DFT results

| crystal | space group | system | functional | result |
|---|---|---|---|---|
| isoferroplatinum (FePt3) | - | (111) facet, terminated by FePt3 over FePt3 | r2SCAN | outward displacement of the outermost Pt atoms relative to the slab centre -0.01 Å; outward displacement of the outermost Fe atoms relative to the slab centre -0.09 Å |
| Cd3ZnO4 | Pmn21 | (110) surface, ending in ZnO over CdO | r2SCAN | outward displacement of the outermost Zn atoms relative to the slab centre -0.38 Å; outward displacement of the outermost O atoms relative to the slab centre 0.06 Å |
| Bi5Zr2O12 | C2/m | (110) surface, ending in half a plane of BiO2 over O | r2SCAN | outward displacement of the outermost O atoms relative to the slab centre -0.10 Å; outward displacement of the outermost Bi atoms relative to the slab centre -0.10 Å |
| TaSb2 | C2/m | (10-1) surface, ending in Sb over Sb and Ta | r2SCAN | outward displacement of the outermost Sb atoms relative to the slab centre -0.07 Å |
| CuGaO3SSr2 | P4/nmm, no. 129 | (101) facet, terminated by O over Ga | r2SCAN | outward displacement of the outermost O atoms relative to the slab centre 0.04 Å |
| palladium nitrate | P21/c, no. 14 | (001) facet, terminated by O over O | r2SCAN+rVV10 | outward displacement of the outermost O atoms relative to the slab centre -0.52 Å |
| MoO3 | Cmcm | (010) surface, ending in 2 O over Mo | r2SCAN | outward displacement of the outermost O atoms relative to the slab centre 0.06 Å |
| AuCuGa2O4 | P-6m2, no. 187 | (11-20) facet, terminated by AuCuGa2O4 over AuCuGa2O4 | r2SCAN | outward displacement of the outermost Cu atoms relative to the slab centre -0.12 Å; outward displacement of the outermost Au atoms relative to the slab centre 0.04 Å; outward displacement of the outermost Ga atoms relative to the slab centre -0.20 Å; outward displacement of the outermost O atoms relative to the slab centre 0.03 Å |
| BaCdSb2 | I4/mmm, no. 139 | (105) facet, terminated by a half-occupied layer of Sb over Cd | r2SCAN+rVV10 | outward displacement of the outermost Sb atoms relative to the slab centre -0.17 Å |
| BeLiP | P4/nmm, no. 129 | (001) facet, terminated by Li over P | r2SCAN | outward displacement of the outermost Li atoms relative to the slab centre -0.12 Å |
| Si4U2W3 | P21/c, no. 14 | (001) facet, terminated by a half-occupied layer of W over U | r2SCAN | outward displacement of the outermost W atoms relative to the slab centre -0.45 Å |
| BaPPt | P213, no. 198 | (100) facet, terminated by BaPt over P | r2SCAN | outward displacement of the outermost Ba atoms relative to the slab centre 0.14 Å; outward displacement of the outermost Pt atoms relative to the slab centre -0.41 Å |
| In5La9Ru4 | I4/mmm, no. 139 | (110) facet, terminated by In over 2 Ru | r2SCAN | outward displacement of the outermost In atoms relative to the slab centre 0.19 Å |
| molybdenum digermanide | Pnma, no. 62 | (102) facet, terminated by Ge over Ge and Ge | r2SCAN | outward displacement of the outermost Ge atoms relative to the slab centre -0.40 Å |
| fenaksite (FeKNaO10Si4) | - | (010) facet, terminated by O (out of 3 O) over Si, 2 O (out of 3 O) and KO2 | r2SCAN+U | outward displacement of the outermost O atoms relative to the slab centre -0.03 Å |
| Ho2Zn17 | R-3m | (10-11) surface, ending in half a plane of Zn over 2 Zn | r2SCAN | outward displacement of the outermost Zn atoms relative to the slab centre -0.25 Å |
| Bi3Mn2O14Sb3 | R-3m, no. 166 | (11-20) facet, terminated by a half-occupied layer of Bi2Sb2 over 2 O | r2SCAN+U | outward displacement of the outermost Bi atoms relative to the slab centre -0.12 Å; outward displacement of the outermost Sb atoms relative to the slab centre -0.12 Å |
| Heusler Au2InU | - | (111) facet, terminated by a half-occupied layer of In over Au | r2SCAN | outward displacement of the outermost In atoms relative to the slab centre -0.27 Å |
| titanium arsenide | P63/mmc, no. 194 | (10-10) facet, terminated by As (out of Ti2As) over 2 Ti (out of Ti2As) and 2 As | r2SCAN | outward displacement of the outermost As atoms relative to the slab centre -0.12 Å |
| La5Cu5O13 | P4/m | (100) surface, ending in half a plane of La over CuO | r2SCAN | outward displacement of the outermost La atoms relative to the slab centre -0.45 Å |
| Cs2AgBiBr6 | Fm-3m | (110) surface, ending in half a plane of Br over Cs2AgBiBr2 | r2SCAN+rVV10 | outward displacement of the outermost Br atoms relative to the slab centre -0.04 Å |
| La5Ir4Sn10 | P4/mbm | (110) surface, ending in half a plane of La over 2 Sn | r2SCAN | outward displacement of the outermost La atoms relative to the slab centre -0.31 Å |
| AgAu2CaGa2 | P-3m1, no. 164 | (10-10) facet, terminated by a half-occupied layer of CaAg over AuGa | r2SCAN | outward displacement of the outermost Ca atoms relative to the slab centre -0.36 Å; outward displacement of the outermost Ag atoms relative to the slab centre -0.22 Å |
| CaRh4Sc3 | R-3m, no. 166 | (01-12) facet, terminated by a half-occupied layer of Sc over 2 Rh | r2SCAN | outward displacement of the outermost Sc atoms relative to the slab centre -0.20 Å |